## rhombohedral NpCaP2 (R-3m, rhombohedral)
r²SCAN results
electronic DOS at the Fermi energy: 0.30 per eV per atom